Computed values

[VASP (RPBE)] Ru3Pt layer on the (0001) face of osmium held at 50 °C and 1000 Pa: energy of the most favorable exchange with the second layer = 0.28 eV, barrier for the reaction of atomic oxygen with atomic hydrogen = 1.33 eV, ΔE‡(OH + H) = 1.10 eV, common logarithm of the cleaning duration in seconds = 6.79
[our DFT code (PBE)] +2% strained Ir(111) at 100 Pa and 300 °C: energy of the most favorable exchange with the second layer = 0.00 eV, barrier for the reaction of atomic oxygen with atomic hydrogen = 1.04 eV, ΔE‡(OH + H) = 0.57 eV, common logarithm of the cleaning duration in seconds = -3.61